At the SevenNet-l3i5 (machine-learned potential) level, antiperovskite Ti3AlC (+2.25% uniaxial deformation along [110], cell otherwise fixed) shows a lowest zone-center optical phonon frequency (negative if imaginary) of 154.1 cm⁻¹.
At the PET-OMAD-S (machine-learned potential) level, Li2MgSnSe4 (space group I-4) shows a lowest zone-center optical phonon frequency (negative if imaginary) of 62.27 cm⁻¹.
At the HSE06+D3(BJ) level, trigonal HfSn2S4Se2 (space group P-3m1, trigonal) shows a lowest zone-center optical phonon frequency (negative if imaginary) of 24.21 cm⁻¹.
According to r2SCAN+D3(BJ), trigonal HfTi2S4Se2 (space group P-3m1, trigonal) has a lowest zone-center optical phonon frequency (negative if imaginary) of 23.20 cm⁻¹.
According to PET-MAD-S 1.6 (machine-learned potential), InGa2P2As (space group I-4m2) (at 1 GPa) has a lowest zone-center optical phonon frequency (negative if imaginary) of 73.09 cm⁻¹, a κl,avg (300 K) of 32.15 W m-1 K-1, a lattice thermal conductivity perpendicular to the c axis at room temperature of 35.07 W m-1 K-1 and a lattice thermal conductivity (κxx + κyy + κzz)/3 at room temperature with one isotope per element of 32.78 W m-1 K-1.
According to GGA-PBEsol, Rh6CuNiAl4 (space group I4/mmm) (-2.25% biaxial strain in the (100) plane) has a lowest zone-center optical phonon frequency (negative if imaginary) of 53.49 cm⁻¹.
According to PET-OMat-S (machine-learned potential), tetragonal La2Ru4ZnSi3 (space group P-4m2, tetragonal) has a lowest zone-center optical phonon frequency (negative if imaginary) of 28.58 cm⁻¹.
At the GGA-PBEsol level, tetragonal InGa2P3 (space group I-4m2, tetragonal) (at a pressure of 8 GPa) shows a lowest zone-center optical phonon frequency (negative if imaginary) of 60.42 cm⁻¹, a κl,avg (300 K) of 34.45 W m-1 K-1, a lattice thermal conductivity perpendicular to the c axis at room temperature of 39.72 W m-1 K-1 and a lattice thermal conductivity (κxx + κyy + κzz)/3 at room temperature with one isotope per element of 35.64 W m-1 K-1.
According to GGA-PBEsol, In2GaAsSb2 (space group P3m1) (-0.75% biaxial strain in the (0001) plane) has a lowest zone-center optical phonon frequency (negative if imaginary) of 23.80 cm⁻¹.
At the PET-OMat-S (machine-learned potential) level, orthorhombic MnCo2Sn3 (space group Cmmm, orthorhombic) (+2% isotropic strain within the (100) plane) shows a lowest zone-center optical phonon frequency (negative if imaginary) of 74.12 cm⁻¹.
According to PET-OMAD-S (machine-learned potential), trigonal Ta2TiSi2C5 (space group P3m1, trigonal) (-3% isotropic strain within the (11-20) plane) has a lowest zone-center optical phonon frequency (negative if imaginary) of 60.81 cm⁻¹.
At the PET-OMat-S (machine-learned potential) level, MgYSn2 (space group P4/mmm) (+0.75% shear strain between [001] and [110]) shows a lowest zone-center optical phonon frequency (negative if imaginary) of 81.26 cm⁻¹.